Ge5Si10C (P3m1), +2% biaxial strain in the (0001) plane; r²SCAN; relative change in the (0001) interplanar spacing: -0.531 %
Ta3NaK2O9 (P-3m1), (0001)-plane biaxial strain: -1.6%; HSE06; relative change in the (0001) interplanar spacing: 1.385 %
Pt9TiHf2 (P-3m1), (0001)-plane biaxial strain: -1.5%; r²SCAN; relative change in the (0001) interplanar spacing: 1.087 %